OFR2 run on Na2O6TeZr (R-3, rhombohedral), (11-20) face, 8.3 Å film finished: calculated band gap = 2.17 eV
r2SCAN run on AlCaO6ScSi (P21/c, monoclinic) finished: quadrupole coupling size (Sc) = 4.51 MHz, highest NQR line (Sc) = 0.948 MHz, field gradient Vzz (Al) = -2.33 ×10²¹ V/m², field gradient's asymmetry (Al) = 0.45, quadrupole coupling size (Al) = 8.27 MHz, highest NQR line (Al) = 2.39 MHz
r2SCAN+rVV10 run on Fe2SiTh (Cmcm, orthorhombic) finished: volume = 17.2 Å³ per atom
HSE06 run on Sr2NF (strontium nitride fluoride) (Fd-3m, cubic) finished: calculated band gap = 2.45 eV
r2SCAN+rVV10 run on HPaS2 (R3m, rhombohedral) finished: energy above hull = 11 meV/atom, cohesive energy = 5.28 eV/atom, density = 6.29 g/cm³, formation energy with spin-orbit coupling = -1.462 eV/atom
a calculation of effective masses (r2SCAN on HSE06's structure, without spin-orbit coupling) run on SiC (P42/mnm) finished: density-of-states mass of the electrons = 0.58 mₑ, density-of-states mass of the holes = 1.82 mₑ, mean hole mass = 0.62 mₑ, electrons' least distance to the next band, among the states near their edge = 2.35 eV, electron mass in the lightest direction = 0.34 mₑ, electron mass in the heaviest direction = 0.45 mₑ [lab value: SiC (4H, P63mc): hole mass = 1 m_e (300 K); SiC (phase not stated): electron mass = 0.6 m_e (mean value)]
r2SCAN run on Al2Ca3 (C2/c, monoclinic) finished: permittivity at 633 nm (ε1) = -9.1, permittivity at 633 nm (ε2) = 13
HSE03 run on AsSe2 (C2, monoclinic), nanosheet, 1 layer finished: surface ionization energy = 5.71 eV
r2SCAN run on C21H15NO3 (P-1, triclinic) finished: r2SCAN gap without the coupling = 2.14 eV
r2SCAN run on HfMg (Pmmn, orthorhombic) finished: plasma frequency = 2.53 eV, rms Fermi velocity = 3.37 ×10⁵ m/s, resistivity times mean free path = 29.0 ×10⁻¹⁶ Ω m², lowest plasma frequency = 1.68 eV, highest plasma frequency = 3.13 eV, resistivity times mean free path along best axis = 20.1 ×10⁻¹⁶ Ω m²
r2SCAN run on Er3Pd8Sb4 (Fm-3m, cubic), neutral missing Sb atom, Sb-rich finished: formation energy = 2.06 eV
r2SCAN run on Ba2La2O12W2Zn (R-3, rhombohedral) finished: hole mass (in the ab plane) = 3.7 m_e, hole mass (along c) = 34 m_e
r2SCAN run on CsNdP4O12 (cesium neodymium tetraphosphate) (P21, monoclinic) (remark: 4f levels left out) finished: calculated least direct gap slope with log volume = -2.03 eV, hydrostatic bulk modulus = 50.3 GPa
r2SCAN with HSE06 band edges run on Sr2TaN3 (C2/c), Sm on Sr's site, site 8f at 0.23 0.12 0.42, in the growth that favours it most finished: formation energy with Fermi level at valence band top (charge +1) = -2.09 eV
r2SCAN run on Au3CuLa2 (Pmm2, orthorhombic) finished: mean Bader charge (La) = 1.63 e, mean Bader charge (Cu) = -0.31 e, mean Bader charge (Au) = -0.99 e
G0W0@HSE06 run on AlLaO6ScY (P42, tetragonal), start: HSE06 finished: excess of the least direct gap over the band gap by G0W0 from HSE06 = 0.00 eV
HISS run on UVC2 (Pnma), +2.25% uniaxial strain along [001] finished: density of states within about 0.4 eV of the Fermi level = 0.486 states/eV per atom
r2SCAN run on NiScSi2 (Cmcm, orthorhombic), (001) face, no spin finished: surface energy = 1.56 J/m²
r2SCAN run on Au4Ba2BiGa3 (P-4m2, tetragonal) finished: formation energy = -0.60 eV per atom
r2SCAN run on MgPb4SSe4 (I4/m), +1% biaxial strain in the (001) plane, other dimensions held finished: mean electron effective mass = 0.23 electron masses
r2SCAN + spin-orbit coupling run on Sc3CoRu2Sn3 (P-62m) finished: spin magnetisation = 0.07 T
HSE06 + spin-orbit coupling run on OSb2Sr2Zn2 (P63/mmc, hexagonal) finished: undoped Seebeck coefficient with scattering by density of states (600 K) = 602 μV/K, undoped Seebeck coefficient with scattering by density of states (900 K) = 363 μV/K
r2SCAN run on Cu2GaSc (P63/mmc, hexagonal) finished: quadrupole coupling size (Cu) = 4.54 MHz, highest NQR line (Cu) = 2.27 MHz, field gradient Vzz (Ga) = 11.0 ×10²¹ V/m², field gradient's asymmetry (Ga) = 0.00, quadrupole coupling size (Ga) = 45.6 MHz, highest NQR line (Ga) = 22.8 MHz
r2SCAN run on Sc6CoRh5 (Cmmm) finished: nearest neighbours (Sc–Co) = 2.75 Å, nearest neighbours (Sc–Rh) = 2.76 Å
r2SCAN run on LaRu2Y2 (P4/mbm, tetragonal) finished: electrons per atom (filled shells, Ru 4d) = 7.6, band centre from the Fermi level (filled shells, Ru 4d) = -1.73 eV
r2SCAN+rVV10 shifted to the HSE06 gap run on Br5Tl3Zn (I4/mcm, tetragonal) finished: refractive index at long wavelengths = 2.18, electronic permittivity = 4.77, refractive index at 589 nm = 2.28, birefringence at long wavelengths = 0.039, birefringence at 589 nm = 0.050, Abbe number = 16
r2SCAN+U run on Cu3F12K2Ru (R-3m, rhombohedral) finished: volume = 15.4 Å³ per atom
PBEsol run on Cd3Mg2SSe4 (R3m, rhombohedral), +0.75% biaxial strain in the (0001) plane finished: lowest optical phonon at the zone centre (negative if imaginary) = 25.23 cm⁻¹
r2SCAN with HSE06 band edges run on YCu2/aluminum nitride (000-1) metal-semiconductor junction (remark: this method failed its lab check) finished: electron barrier = 2.38 eV, hole barrier = 3.23 eV
r2SCAN+rVV10 run on I4/mmm Bi2O2Te(112) on P-3m1 BaMg2As2(10-11) finished: work of separation = 0.745 J/m², shortest distance across = 1.96 Å, interface dipole = 0.577 eV
HSE06 run on Ba3CrO9Ta2 (P-3m1, trigonal) finished: net magnetic moment = 0.13 μB per atom
r2SCANh run on Ca24O32Ti3Zr (Pm-3m, cubic) finished: calculated band gap = 5.01 eV